Computed values

Crystal  Space group  Case  Method  Phonon frequency at which cumulative κ_lat reaches 50% of the total [cm-1]  Phonon frequency at which cumulative κ_lat reaches 90% of the total [cm-1]
apatite-type Ba2La3Si3O12F  -  for T = 600 K  r2SCAN meta-GGA  44  136
Gd2OSeF2  P63/m  for T = 300 K  r2SCAN meta-GGA  50  132
Sr2MgP2  Cmc21  for T = 300 K  r2SCAN+rVV10  49  127
Sr5Cr2N6  C2/c  for T = 600 K  r2SCAN meta-GGA  64  268
Bi2S3  R-3m  at 300 K  r2SCAN+rVV10  32  143
CdInSbSe  R3m  for T = 300 K  r2SCAN+rVV10  28  59
Ba3ScIrO6  R-3c  at 300 K  r2SCAN meta-GGA  65  169
Zn5TeSe4  I-4m2  for T = 600 K  r2SCAN meta-GGA  40  98